Crystal & Symmetry & Theory & Result \\
\hline
Al$_{4}$P$_{3}$Bi & R3m & rev-vdW-DF2 & volume of the conventional unit cell (hexagonal axes) 559.8 Å³; number of formula units Z 3 \\
NaLi$_{2}$YP$_{2}$ & P$\bar{3}$m1 & MACE-MPA-0 (machine-learned potential) & volume of the conventional unit cell 108.4 Å³; number of formula units Z 1 \\